## Mn3Ga2O8 (No. 12)
r2SCAN+U results
cell volume (Z = 2): 282.4 Å³